Ni₂Cu (P3̄m1, no. 164) by DFT (PBEsol) => magnetic moment per formula unit 0.91 μB
Li2Mn5Ga5 (P4/mmm) by DFT (r2SCAN) => magnetic moment per formula unit 3.91 μB